First-principles data

Sr2CaRuO6 (space group P21/c) was studied in r2SCAN, where its density equals 5.03 g/cm³.
Within HSE06, orthorhombic MnOHCl (100) (space group Pnma) (top layer Cl (out of OHCl), then Mn, OH (out of OHCl), OHCl, Mn, Mn, OHCl and OHCl, from the bulk band edges) is found to have a surface electron affinity of 3.2 eV.
Within HSE06+SOC, orthorhombic SnAgSbS₄ (space group Imma) is found to have a undoped conductivity over relaxation time (a, 300 K) of 0.00070 ×10¹⁸ per Ω m s, a undoped conductivity over relaxation time (a, 600 K) of 0.12 ×10¹⁸ per Ω m s, a undoped conductivity over relaxation time (a, 900 K) of 0.84 ×10¹⁸ per Ω m s, a undoped conductivity over relaxation time (b, 300 K) of 0.00091 ×10¹⁸ per Ω m s, a undoped conductivity over relaxation time (b, 600 K) of 0.15 ×10¹⁸ per Ω m s and a undoped conductivity over relaxation time (b, 900 K) of 1.0 ×10¹⁸ per Ω m s.
orthorhombic HfLi₂O₃ (space group Cmmm) (temperature: 300, mass of: Li, mass: 39.1) was studied in Boltzmann equation in the hybrid HSE06, with Li's mass set to 39.1, where its share of the lattice thermal conductivity that is tunnelling between modes at 300 K by the Boltzmann equation in HSE06, with one element's mass changed equals 5.15 %, its share of the heat-carrying phonons' scattering that is by four-phonon collisions at 300 K by the Boltzmann equation in HSE06, with one element's mass changed equals 17.6 %, its free path beyond which half of the heat is carried at 300 K by the Boltzmann equation in HSE06, with one element's mass changed equals 47.7 nm, its lattice thermal conductivity along a at 300 K by the Boltzmann equation in HSE06, with one element's mass changed equals 9.27 W/(m K), its lattice thermal conductivity along b at 300 K by the Boltzmann equation in HSE06, with one element's mass changed equals 3.93 W/(m K) and its lattice thermal conductivity along c at 300 K by the Boltzmann equation in HSE06, with one element's mass changed equals 8.51 W/(m K).
Electron carriers in LiMgPdSn-type AlCoFeTi was studied in r2SCAN+SOC (remark: The undoped crystal's own electrons and holes change the coefficient by 10 μV/K or more up to 10¹⁹ per cm³ at 600 K and up to 10²⁰ at 900 K, and the second set's often at heavier doping and lower temperature too. Those values, of which some even have their sign reversed, hang on the gap, and on giving electrons and holes the same relaxation time. HSE06 gives these bands a gap of 1.43 eV), where its Seebeck coefficient at 900 K (doping 1e+18 per cm³) equals 30 μV/K, its Seebeck coefficient at 900 K (doping 1e+19 per cm³) equals -5 μV/K, its Seebeck coefficient at 900 K (doping 1e+20 per cm³) equals -259 μV/K and its Seebeck coefficient at 900 K (doping 1e+21 per cm³) equals -234 μV/K.
Holes in the valence band of monoclinic Pd₄Ti₂HfAs₄ (space group Pm) was studied in HSE06+SOC, where its Seebeck coefficient at 300 K (doping 1e+18 per cm³) equals 3 μV/K, its Seebeck coefficient at 300 K (doping 1e+19 per cm³) equals 3 μV/K, its Seebeck coefficient at 300 K (doping 1e+20 per cm³) equals 5 μV/K and its Seebeck coefficient at 300 K (doping 1e+21 per cm³) equals 30 μV/K.
Within r2SCAN, rhombohedral Li₂NaSbCl₆ (space group R3) is found to have an electron mass (in the ab plane) of 1.3 m_e and an electron mass (along c) of 2.1 m_e.
Within HSE06, hexagonal YSrSi₄N₇ (space group P6₃mc) is found to have an electronic permittivity of 4.56, a refractive index of 2.13, a birefringence of 0.001, a reflectance below the gap of 0.131 and an electronic polarisability of 19.9 Å³ per formula unit.